Calculated properties

[GGA-PBEsol] Al3PAs2 (P-3m1): formation energy from the elements = -0.28 eV atom⁻¹
[HSE] gold silver telluride AuAg2Te2 (#12): DOS near EF (about ±0.2 eV) = 0.122 states/eV per atom